{"formula": "TmGdLi2F8", "sg": "I-4, #82", "xc": "DFT (r2SCAN)", "distance to the next conduction band of its spin [eV]": 0.00, "distance to the conduction bottom of the other spin [eV]": 1.77, "hole mass [m_e]": 21, "hole density of states mass [m_e]": 15, "effective density of valence states at 300 K [per cm³]": 1.5e+21, "distance to the next valence band of its spin [eV]": 0.04}